When NiIn3 (space group Pnma) is calculated with r2SCAN, the Drude plasma energy ħΩ_p is 5.11 eV, the vF,rms is 7.63 ×10⁵ m/s, the ρλ is 15.2 ×10⁻¹⁶ Ω m², the smallest principal plasma frequency is 4.75 eV, the largest intraband plasma frequency is 5.51 eV and the ρλ product along the best axis is 12.9 ×10⁻¹⁶ Ω m².
We ran r2SCAN on CsSi2P3 (space group C2/c) and found that its number of 5p electrons per cesium atom in filled states is 6.0, its occupied Cs 5p band center relative to the valence band maximum is -8.65 eV, its number of 3p electrons per silicon atom in filled states is 2.4, its number of 3p electrons per phosphorus atom in filled states is 3.9 and its occupied P 3p band center relative to the valence band maximum is -2.66 eV.
We ran r2SCAN on Mg5Si3 (space group P4/ncc) and found that its average Bader volume of Mg is 7.3 Å^3 and its average Bader volume of Si is 39.4 Å^3.
We ran HSE06 on LiCu2VSe4 (space group P-42m) and found that its calculated Eg^dir is 1.80 eV and its calculated SOC-corrected band gap is 1.61 eV.
We ran r2SCAN+U+rVV10 on CsTlFe2Br8 (space group P-1) and found that its electron effective mass along a is 9.6 m0.
We ran r2SCAN on Pb5Si8C (space group R3m) and found that its mean density of states in a window of roughly ±0.4 eV centred on EF is 0.372 states/eV per atom.
When double perovskite Nd2CoMnO6 is calculated with r2SCAN+U, the average Bader volume of Nd is 15.6 Å^3, the average Bader volume of Co is 8.3 Å^3, the average Bader volume of Mn is 6.6 Å^3 and the average Bader volume of O is 11.6 Å^3.
When PtSnS (space group Pca21) is calculated with r2SCAN, the number of 5d electrons per platinum atom in filled states is 8.8, the occupied Pt 5d band center relative to the valence band maximum is -3.35 eV, the number of 5s electrons per tin atom in filled states is 1.4, the occupied Sn 5s band center relative to the valence band maximum is -7.15 eV, the number of 5p electrons per tin atom in filled states is 2.3 and the occupied Sn 5p band center relative to the valence band maximum is -3.50 eV.
When electron transport in CsCl-type ruthenium monosilicide is calculated with r2SCAN + spin-orbit coupling (remark: The undoped crystal's own electrons and holes change the coefficient by 10 μV/K or more up to 10²¹ per cm³ at 300 K, up to 10²¹ at 600 K and up to 10²¹ at 900 K, and the second set's often at heavier doping and lower temperature too. Those values hang on the overlap, and on giving electrons and holes the same relaxation time. HSE06 gives these bands no gap), the absolute Seebeck coefficient S(T = 900 K) at doping level N = 1e+18 cm⁻³ is -9 uV/K, the absolute Seebeck coefficient S(T = 900 K) at doping level N = 1e+19 cm⁻³ is -9 uV/K, the absolute Seebeck coefficient S(T = 900 K) at doping level N = 1e+20 cm⁻³ is -9 uV/K and the absolute Seebeck coefficient S(T = 900 K) at doping level N = 1e+21 cm⁻³ is -9 uV/K.
We ran r2SCAN on sodium thallide (space group P63/mmc) and found that its interband imaginary permittivity ε″ at 0.5 eV is 22, its interband imaginary permittivity ε″ at 0.75 eV is 28, its interband imaginary permittivity ε″ at 1 eV is 42, its interband imaginary permittivity ε″ at 1.25 eV is 62, its interband imaginary permittivity ε″ at 1.5 eV is 46 and its interband imaginary permittivity ε″ at 2 eV is 16.
We ran r2SCAN on ZrRu6P4 (space group P-6m2) and found that its calculated energy gap is 0.0 eV.
When K3Sc3SnS8 (space group R-3m) (T/K = 600) is calculated with r2SCAN, the lattice thermal conductivity along the a axis within a single 100 nm grain is 1.5 W/m·K, the b-axis κph within one 100 nm crystallite is 1.5 W/m·K and the lattice contribution to the thermal conductivity along c within one grain of size 100 nm is 0.74 W/m·K.
When AuAgCu2In2 (space group P3m1) is calculated with HSE06, the calculated energy gap is 0.0 eV.
When CaMgS2 (space group P4/mmm) is calculated with r2SCAN, the 11 component of the elastic stiffness tensor in Voigt notation is 130 GPa, the 12 component of the elastic stiffness tensor in Voigt notation is 42.8 GPa, the 13 component of the elastic stiffness tensor in Voigt notation is 31.5 GPa, the 33 component of the elastic stiffness tensor in Voigt notation is 143 GPa, the 44 component of the elastic stiffness tensor in Voigt notation is 42.6 GPa and the 66 component of the elastic stiffness tensor in Voigt notation is 55.5 GPa.
We ran HSE06 + spin-orbit coupling on electron transport in Cs3IO5 (space group Cmcm) and found that its peak τ-scaled power factor σS²/τ at 300 K is 3.0 ×10¹⁰ W/(m K² s), its peak τ-scaled power factor σS²/τ at 600 K is 7.7 ×10¹⁰ W/(m K² s) and its peak τ-scaled power factor σS²/τ at 900 K is 13 ×10¹⁰ W/(m K² s).
We ran r2SCAN+rVV10 with HSE06 band edges on monoclinic Sb2AsS2 (20-1) on a cubic NaCl (110) substrate and found that its ΔEv (Sb2AsS2 relative to NaCl) is 3.18 eV and its ΔEc (Sb2AsS2 relative to NaCl) is -2.90 eV.
When Sn5O6 (space group P21/c) is calculated with r2SCAN, the electronic band gap at the r2SCAN level without SOC is 1.78 eV.
When Cs2MgHf2Te6 (space group C2/m) is calculated with r2SCAN+rVV10, the occupied Te 5p band center relative to the valence band maximum is -2.28 eV.
We ran PBEsol+DMFT on Cr2PdTe6 (space group P-31m) and found that its maximum dynamically screened moment of a d shell in the paramagnetic state is 3.190 μB and its largest instantaneous d-electron local moment is 3.436 μB.
When cobalt(II) sulfide (space group P63/m) is calculated with r2SCAN, the shortest Co–S bond length is 2.18 Å.
We ran r2SCAN on β-LiAsSe2 and found that its phonon cutoff frequency is 312 1/cm, its frequency of the uppermost LO branch as q → 0 is 300 1/cm, its average phonon frequency is 152 1/cm, its TD derived from the average phonon frequency is 291 K, its maximum phonon gap width Δω_max is 30 1/cm and its zero-point vibrational energy (ZPVE) is 28.2 meV per atom.
When CePuH2I4 (space group P-6m2) is calculated with HSE06, the calculated energy gap is 2.9 eV.
When Ca4SnS5 (space group I4) is calculated with r2SCAN, the phonon cutoff frequency is 330 1/cm, the frequency of the uppermost LO branch as q → 0 is 330 1/cm, the average phonon frequency is 181 1/cm, the TD derived from the average phonon frequency is 346 K, the maximum phonon gap width Δω_max is 0 1/cm and the zero-point vibrational energy (ZPVE) is 33.6 meV per atom.
We ran HSE06 on CaAlH5 (space group P21/c) and found that its calculated Eg^dir is 3.99 eV and its calculated SOC-corrected band gap is 3.62 eV.